Cu2MgCl4 (Aem2) by HSE (remark: doubtful: it includes the strain energy of another functional's geometry) => E − E(I4̄2m ordering) 20.12 meV/atom